Calculated properties

formula; space group; functional; C_abs/V of a small sphere in water (400–700 nm) [μm²/μm³]; C_abs/V of a small sphere in water (700–1350 nm) [μm²/μm³]
NiVZr₂; P4/mmm; r2SCAN; 15; 5.2
D024 ZrPt3; P63/mmc; r2SCAN; 7.0; 2.2
MgNiAl5; P4/mmm; r2SCAN; 9.8; 2.9
Pd₆Ba₂BAs; R3̄m; r2SCAN; 22; 8.2
ScCe₂B₆C₃; P6/mmm; r2SCAN; 23; 5.2
Sn₂AuMgSr; I4̄m2; r2SCAN; 14; 8.1
Zn₁₃Ba; Fm3̄c; r2SCAN; 8.1; 2.7
Zn₆PtMg₂; C2/m; r2SCAN; 13; 3.2
Mo₅NbTa₆; Cmmm; r2SCAN; 13; 4.2
Pt₃TcLa₂Si₄; P4̄m2; r2SCAN; 16; 5.7
Sc3ZnAl3Si2; P-62m; r2SCAN; 12; 4.3
Ga₂InCu; Cmcm; r2SCAN; 5.5; 1.3
ScPdBaS₃; Cmcm; r2SCAN; 9.0; 8.0
Mg3Pt2Zn4; P-3m1; r2SCAN; 26; 2.0
Au₆Ca₅Ba; P2/m; r2SCAN; 34; 7.0
Al₃Y₂Ge; Pmm2; r2SCAN; 14; 3.8
SnAg₆Sr₂; P3̄m1; r2SCAN; 26; 4.4
AuPd₅Mg₂; I4/mmm; r2SCAN; 19; 6.2
TaV2Fe3; P4/mmm; r2SCAN; 11; 5.0
Ga₅CoDy; P4/mmm; r2SCAN; 9.3; 5.2
Sn₄In₁₅Mg; P4/mmm; r2SCAN; 4.1; 1.1
CuPdY; Cmcm; r2SCAN; 21; 5.8
Al₂CoHf₆; P6̄2m; r2SCAN; 14; 5.8
In₄NiCa; Cmcm; r2SCAN; 14; 3.8